Computed values

FeBi2F8 [C2/m]
functional: r2SCAN+U+rVV10
mean Bader basin volume (Bi): 15.2 Å³
mean Bader basin volume (Fe): 9.7 Å³
mean Bader basin volume (F): 11.3 Å³

SnLi2O3 [Cmmm], uniaxial [100] strain of -1.2%
functional: LDA
volume: 10 Å³/atom

EuSi [Cmcm]
functional: r2SCAN
interband ε2 (0.5 eV): 22
interband ε2 (0.75 eV): 17
interband ε2 (1 eV): 13
interband ε2 (1.25 eV): 11
interband ε2 (1.5 eV): 8.4
interband ε2 (2 eV): 9.8

Nd6Si4S17 [P-1]
functional: HSE06
remark: 4f levels left out
calculated least direct gap: 3.47 eV

SnGe5S2Te4 [Cm], uniaxial [100] strain of +1%
functional: PET-MAD-S 1.6 (machine-learned potential)
remark: without LO-TO splitting
highest zone-center phonon frequency: 224 cm-1

Rb4Sn3Cl10 [I4/mmm]
functional: r2SCAN+rVV10
energy above hull: 69 meV/atom
cohesive energy: 3.27 eV/atom
density: 3.03 g/cm³
formation energy with spin-orbit coupling: -1.690 eV/atom

stannite Cu2ZnSiS4 [I-42m], Si vacancy
functional: r2SCAN with HSE06 band edges
transition level above valence band (-1/-2): 1.39 eV
transition level below conduction band (-1/-2): 1.16 eV
transition level above valence band (-2/-3): 1.88 eV
transition level below conduction band (-2/-3): 0.67 eV
transition level above valence band (-3/-4): 2.46 eV
transition level below conduction band (-3/-4): 0.08 eV

Sr2MgPd4Sb3 [P-4m2], +3.6% biaxial strain in the (100) plane
functional: r2SCAN
lattice constant c: 11.21 Å
density: 6.919 g/cm³
mean distance to the nearest neighbour: 2.836 Å
shortest distance from Pd to its first shell of neighbours: 2.683 Å
longest distance from Pd to its first shell of neighbours: 2.781 Å
strain normal to the (100) plane: -2.925 %

KNaZn2P2 [P4mm], on the lattice of RbNaZn2P2
functional: PBEsol
lowest optical phonon at the zone centre (negative if imaginary): 93.30 cm⁻¹

Al2Pt9Co [P4/mmm]
functional: r2SCAN
magnetisation: 0.23 T
spin polarisation at Fermi level: 5 %

Al4SbAs3 [P-43m], interstitial Sb, in the growth that favours it most
functional: r2SCAN+rVV10 with HSE06 band edges
remark: further charges may be stable
formation energy with Fermi level at valence band top (charge +3): 2.66 eV
formation energy with Fermi level at valence band top (charge +2): 2.92 eV
formation energy with Fermi level at valence band top (charge +1): 3.06 eV
formation energy with Fermi level at valence band top (charge 0): 4.19 eV
formation energy with Fermi level at valence band top (charge -1): 5.18 eV
formation energy with Fermi level at valence band top (charge -2): 7.44 eV

VNb2Ta3As3P3 [C2], uniaxial [001] strain of +3%
functional: LDA
calculated band gap: 0.0 eV

AgMo4Nb2Ti [C2/m]
functional: PBEsol
remark: doubtful: the average over energy may be far from the value at the Fermi level itself, and can even change the other way
density of states within about 0.4 eV of the Fermi level: 1.013 states/eV per atom

calcioaravaipaite (AlPbCa2F9)
functional: r2SCAN+rVV10
vibrational free energy (50 K): 52 meV/atom
vibrational free energy (100 K): 50 meV/atom
vibrational free energy (200 K): 38 meV/atom
vibrational free energy (298 K): 18 meV/atom
vibrational free energy (600 K): -84 meV/atom
vibrational free energy (1000 K): -275 meV/atom

Sn2ZnSr3 [Pnma]
functional: r2SCAN
resistivity times mean free path along worst axis: 266 ×10⁻¹⁶ Ω m²

Sm(HCO2)3 [R3m]
functional: HSE06
remark: 4f levels left out
calculated least direct gap: 5.95 eV

orthorhombic Cs2SO4, nitrogen substituting for oxygen, 4c site (0.2, 0.25, 0.45)
functional: r2SCAN with HSE06 band edges
transition level above valence band (+1/0): 1.30 eV
transition level below conduction band (+1/0): 5.72 eV
transition level above valence band (0/-1): 3.25 eV
transition level below conduction band (0/-1): 3.77 eV

VBi [Pmma]
functional: r2SCAN+rVV10
nearest neighbours (V–V): 2.63 Å
nearest neighbours (V–Bi): 2.71 Å

Ga3BP4 [Amm2]
functional: PBEsol
calculated band gap: 0.7 eV

C6H8Cl4Hg2N2 [P-1]
functional: rVV10
hole mass (harmonic mean over directions): 1.341 m_e
shear modulus (Hill average): 5.70 GPa
Young's modulus (Hill average): 15.19 GPa
Poisson's ratio (Hill average): 0.331

BaGe2P2 [P4_2mc]
functional: r2SCAN
mean longitudinal polar phonon: 22 meV

Sn3Zn3La2 [Pmmm]
functional: r2SCAN
interband ε2 (3 eV): 8.0
interband ε2 (5 eV): 8.0

B7P2Bi3Sb2 [R3m]
functional: PET-MAD-S 1.6 (machine-learned potential)
bulk modulus: 101 GPa

beta-Sr2SiO4, lithium substituting for strontium, 4e Wyckoff site, (x, y, z) = (0.31, 0.16, 0.08)
functional: HSE06
remark: further charges may be stable
zero phonon line (electron capture at charge 0): 5.53 eV
relaxation energy (electron capture at charge 0): 1.53 eV
mean phonon energy (electron capture at charge 0): 65 meV
lower bound on the Huang Rhys factor (electron capture at charge 0): 23.7
classical barrier to nonradiative capture (electron capture at charge 0): 2.62 eV
emission peak if radiative (electron capture at charge 0): 4.00 eV

SnTi2Ca2O8 [C2/m], n-type carriers
functional: r2SCAN+SOC
Seebeck coefficient at 300 K (doping 1e+18 per cm³): -694 μV/K
Seebeck coefficient at 300 K (doping 1e+19 per cm³): -496 μV/K
Seebeck coefficient at 300 K (doping 1e+20 per cm³): -300 μV/K
Seebeck coefficient at 300 K (doping 1e+21 per cm³): -118 μV/K

Pd8BaP2 [C2/m]
functional: r2SCAN
states at the Fermi level: 0.35 per eV per atom

K2Se [Pnma]
functional: r2SCAN+rVV10 shifted to the HSE06 gap
refractive index at 589 nm (along a): 1.99
refractive index at 589 nm (along b): 1.98
refractive index at 589 nm (along c): 2.00

HfRh4Zn2Sn [P4/mmm]
functional: r2SCAN
unscreened plasma energy of free electrons: 3.36 eV
least unscreened plasma energy over polarisations: 3.23 eV
lowest plasmon: 16.89 eV
sunlight absorbed by an opaque piece: 47 %
daylight through a 10 nm film: 19 %
width of hyperbolic range: 0.00 eV

Ru5Nb3B2 [P4/mbm], hole-type charge carriers
functional: r2SCAN+SOC
remark: The undoped crystal's own electrons and holes change the coefficient by 10 μV/K or more up to 10²¹ per cm³ at 300 K, up to 10²¹ at 600 K and up to 10²¹ at 900 K, and the second set's often at heavier doping and lower temperature too. Those values hang on the overlap, and on giving electrons and holes the same relaxation time. r2SCAN can close a real gap
Seebeck coefficient at 300 K (doping 1e+18 per cm³): 7 μV/K
Seebeck coefficient at 300 K (doping 1e+19 per cm³): 7 μV/K
Seebeck coefficient at 300 K (doping 1e+20 per cm³): 7 μV/K
Seebeck coefficient at 300 K (doping 1e+21 per cm³): 5 μV/K

Al2MgO4 [R3m]
functional: HSE06
net magnetic moment: 0.0 μB/atom

SrCuScSe2S [Cmcm], F on S's site
functional: HSE06
transition level above valence band (+1/0): 1.59 eV
transition level below conduction band (+1/0): 0.03 eV

ZnN3 [P2_1/c]
functional: r2SCAN+D3(BJ)
mean distance from the Zn site to its first shell of neighbours: 2.111 Å